Calculated properties

1. CuAl (space group Pm-3m): r2SCAN hull distance 69 meV atom⁻¹, energy of cohesion 3.91 eV atom⁻¹, electronic density of states at the Fermi level N(EF) 0.26 per eV per atom, unenhanced Sommerfeld coefficient γ 1.24 mJ/(mol K²), mass density 5.82 g/cm3 [lab value: CuAl (body-centered orthorhombic): density = 5.13 g/cm³]
2. MgFePdPt (space group F-43m): r2SCAN hull distance 72 meV atom⁻¹, energy of cohesion 4.51 eV atom⁻¹, electronic density of states at the Fermi level N(EF) 0.64 per eV per atom, unenhanced Sommerfeld coefficient γ 6.08 mJ/(mol K²), mass density 10.75 g/cm3, SOC-corrected formation energy -0.456 eV atom⁻¹
3. La3Pd8Zn3 (space group C2/m): r2SCAN hull distance 45 meV atom⁻¹, energy of cohesion 4.25 eV atom⁻¹, electronic density of states at the Fermi level N(EF) 0.51 per eV per atom, unenhanced Sommerfeld coefficient γ 16.9 mJ/(mol K²), mass density 9.11 g/cm3
4. AgCu2TeSe (space group P21/m): r2SCAN hull distance 44 meV atom⁻¹, energy of cohesion 3.19 eV atom⁻¹, electronic density of states at the Fermi level N(EF) 0.41 per eV per atom, unenhanced Sommerfeld coefficient γ 4.85 mJ/(mol K²), mass density 7.01 g/cm3, SOC-corrected formation energy -0.098 eV atom⁻¹
5. MgPd6Pt (space group Fm-3m): r2SCAN hull distance 0.0 meV atom⁻¹, energy of cohesion 4.29 eV atom⁻¹, electronic density of states at the Fermi level N(EF) 1.35 per eV per atom, unenhanced Sommerfeld coefficient γ 25.52 mJ/(mol K²), mass density 11.89 g/cm3, SOC-corrected formation energy -0.292 eV atom⁻¹
6. SrAu2Si2 (space group P4/nmm): r2SCAN hull distance 36 meV atom⁻¹, energy of cohesion 4.09 eV atom⁻¹, electronic density of states at the Fermi level N(EF) 0.37 per eV per atom, unenhanced Sommerfeld coefficient γ 4.35 mJ/(mol K²), mass density 8.95 g/cm3, SOC-corrected formation energy -0.525 eV atom⁻¹
7. Tl3Sc2PaS6 (space group C2/m): r2SCAN+rVV10 hull distance 63 meV atom⁻¹, energy of cohesion 4.89 eV atom⁻¹, electronic density of states at the Fermi level N(EF) 0.36 per eV per atom, unenhanced Sommerfeld coefficient γ 10.2 mJ/(mol K²), mass density 6.27 g/cm3, SOC-corrected formation energy -1.465 eV atom⁻¹
8. VAuZn (space group Cmcm): r2SCAN hull distance 0.0 meV atom⁻¹, energy of cohesion 3.38 eV atom⁻¹, electronic density of states at the Fermi level N(EF) 0.55 per eV per atom, unenhanced Sommerfeld coefficient γ 3.90 mJ/(mol K²), mass density 11.48 g/cm3, SOC-corrected formation energy -0.212 eV atom⁻¹
9. Sc2CuAl (space group Amm2): r2SCAN hull distance 74 meV atom⁻¹, energy of cohesion 4.20 eV atom⁻¹, electronic density of states at the Fermi level N(EF) 0.72 per eV per atom, unenhanced Sommerfeld coefficient γ 6.76 mJ/(mol K²), mass density 3.94 g/cm3
10. ScZr3Mo8 (space group R3m): r2SCAN hull distance 0.0 meV atom⁻¹, energy of cohesion 5.61 eV atom⁻¹, electronic density of states at the Fermi level N(EF) 0.56 per eV per atom, unenhanced Sommerfeld coefficient γ 15.8 mJ/(mol K²), mass density 8.27 g/cm3
11. Ag2NiRhF8 (space group P2/m): r2SCAN hull distance 34 meV atom⁻¹, energy of cohesion 3.59 eV atom⁻¹, electronic density of states at the Fermi level N(EF) 0.19 per eV per atom, unenhanced Sommerfeld coefficient γ 5.3 mJ/(mol K²), mass density 5.31 g/cm3
12. dhcp Au: r2SCAN hull distance 0.0 meV atom⁻¹, energy of cohesion 3.42 eV atom⁻¹, electronic density of states at the Fermi level N(EF) 0.27 per eV per atom, unenhanced Sommerfeld coefficient γ 0.64 mJ/(mol K²), mass density 18.63 g/cm3 [lab value: Au (Fm-3m): cohesive energy = 368 kJ/mol, or 3.81 eV per atom (heat of sublimation); Au (fc cubic, Fm-3m): density = 19.3 g/cm³ (293 K); Au (fcc, Fm-3m): Sommerfeld coefficient = 0.75 mJ/(mol K²)]
13. La2Au15Sn2 (space group R-3m): r2SCAN hull distance 53 meV atom⁻¹, energy of cohesion 3.79 eV atom⁻¹, electronic density of states at the Fermi level N(EF) 0.44 per eV per atom, unenhanced Sommerfeld coefficient γ 19.6 mJ/(mol K²), mass density 14.85 g/cm3, SOC-corrected formation energy -0.339 eV atom⁻¹
14. Ba2Ag4AuGa3 (space group P-4m2): r2SCAN hull distance 84 meV atom⁻¹, energy of cohesion 3.06 eV atom⁻¹, electronic density of states at the Fermi level N(EF) 0.56 per eV per atom, unenhanced Sommerfeld coefficient γ 13.3 mJ/(mol K²), mass density 7.77 g/cm3, SOC-corrected formation energy -0.314 eV atom⁻¹
15. Y3Au2Al7 (space group R-3m): r2SCAN hull distance 20 meV atom⁻¹, energy of cohesion 4.34 eV atom⁻¹, electronic density of states at the Fermi level N(EF) 0.35 per eV per atom, unenhanced Sommerfeld coefficient γ 10.0 mJ/(mol K²), mass density 6.10 g/cm3, SOC-corrected formation energy -0.656 eV atom⁻¹
16. Na3Ce3SnS8 (space group R-3m): r2SCAN+rVV10 hull distance 48 meV atom⁻¹, energy of cohesion 4.71 eV atom⁻¹, electronic density of states at the Fermi level N(EF) 0.65 per eV per atom, unenhanced Sommerfeld coefficient γ 22.9 mJ/(mol K²), mass density 3.82 g/cm3, SOC-corrected formation energy -1.744 eV atom⁻¹
17. ordered Ga0.375Al0.625 (space group Cmmm): r2SCAN hull distance 75 meV atom⁻¹, energy of cohesion 3.23 eV atom⁻¹, electronic density of states at the Fermi level N(EF) 0.37 per eV per atom, unenhanced Sommerfeld coefficient γ 0.87 mJ/(mol K²), mass density 4.37 g/cm3
18. BaPd4Sn12 (space group Im-3): r2SCAN hull distance 30 meV atom⁻¹, energy of cohesion 3.73 eV atom⁻¹, electronic density of states at the Fermi level N(EF) 0.42 per eV per atom, unenhanced Sommerfeld coefficient γ 16.8 mJ/(mol K²), mass density 7.67 g/cm3, SOC-corrected formation energy -0.346 eV atom⁻¹
19. Ti3Al5 (space group Pmmm): r2SCAN hull distance 14 meV atom⁻¹, energy of cohesion 4.45 eV atom⁻¹, electronic density of states at the Fermi level N(EF) 0.52 per eV per atom, unenhanced Sommerfeld coefficient γ 9.84 mJ/(mol K²), mass density 3.65 g/cm3
20. Zr2Ni9Al (space group P4/mmm): r2SCAN hull distance 17 meV atom⁻¹, energy of cohesion 5.16 eV atom⁻¹, electronic density of states at the Fermi level N(EF) 0.38 per eV per atom, unenhanced Sommerfeld coefficient γ 10.7 mJ/(mol K²), mass density 8.38 g/cm3
21. Y4InS2 (space group Cmcm): r2SCAN+rVV10 hull distance 6 meV atom⁻¹, energy of cohesion 5.30 eV atom⁻¹, electronic density of states at the Fermi level N(EF) 0.61 per eV per atom, unenhanced Sommerfeld coefficient γ 10.01 mJ/(mol K²), mass density 5.10 g/cm3
22. Pr3Pd6Sb5 (space group Pmmn): r2SCAN (remark: 4f levels left out) hull distance 0.0 meV atom⁻¹, electronic density of states at the Fermi level N(EF) 0.43 per eV per atom, unenhanced Sommerfeld coefficient γ 14.1 mJ/(mol K²), mass density 8.98 g/cm3, SOC-corrected formation energy -0.949 eV atom⁻¹
23. MgIrP (space group Pnma): r2SCAN hull distance 22 meV atom⁻¹, energy of cohesion 4.77 eV atom⁻¹, electronic density of states at the Fermi level N(EF) 0.26 per eV per atom, unenhanced Sommerfeld coefficient γ 1.80 mJ/(mol K²), mass density 9.26 g/cm3, SOC-corrected formation energy -0.681 eV atom⁻¹
24. Hf9Re4Fe (space group P63/mmc): r2SCAN hull distance 0.0 meV atom⁻¹, energy of cohesion 6.86 eV atom⁻¹, electronic density of states at the Fermi level N(EF) 0.70 per eV per atom, unenhanced Sommerfeld coefficient γ 23.2 mJ/(mol K²), mass density 15 g/cm3, SOC-corrected formation energy -0.292 eV atom⁻¹